DFT results

With r2SCAN, we obtain for the 193Ir Mössbauer spectrum of Ba3Lu2IrO9 (space group #164) an isomer shift against Ir metal (Ir) of 0.83 mm/s.
Calculations on BaCa2PbI8 (space group #10) with r²SCAN+rVV10 yield a mean Bader basin volume (Ba) of 29.1 Å³, a mean Bader basin volume (Ca) of 14.9 Å³, a mean Bader basin volume (Pb) of 26.9 Å³ and a mean Bader basin volume (I) of 54.6 Å³.
Calculations on the (210) surface of BiF5 (space group I4/m) (ending in 2 F (out of BiF5) over BiF3 (out of BiF5) and BiF5) with r²SCAN+rVV10 yield an outer atoms move out from slab middle (F) of -0.03 Å.
Calculations on TlTaV2O8 (space group Pnma) with r2SCAN yield an electron density of states mass of 6.7 m_e, an effective density of conduction states at 300 K of 4.3e+20 per cm³, a distance to the next conduction band of 0.00 eV, a hole mass of 7.6 m_e, a hole density of states mass of 10 m_e and an effective density of valence states at 300 K of 8e+20 per cm³.